Computed values

r2SCAN gives Zr5CuSi3 (space group P63/mcm) a magnetic moment per formula unit of 0.00 μB.
HSE06 predicts that CuGeAsSe (space group No. 31) has a net moment per formula unit of 0.00 μB.
PBEsol gives Fe3Co4Ni5 (space group No. 123) (remark: another spin order may be lower) a net moment of 17.23 μB/formula unit.
r2SCAN predicts that NbPd6Au (space group P4/mmm) has a magnetic moment of 0.00 μB/formula unit.
r2SCAN predicts that EuThN2 (space group No. 166) has a magnetic moment of 0.00 μB per formula unit.
PBEsol predicts that Ti3Se4 (space group No. 12) (remark: doubtful) has a net magnetic moment of 0.21 μB per formula unit.
r2SCAN gives Th2Pt4InSn (space group No. 164) a net magnetic moment of 0.00 μB per formula unit.
PBEsol+SOC predicts that Cu2SnGeO6 (space group No. 25) (remark: not the ground state) has a total spin moment of 1.63 μB/formula unit.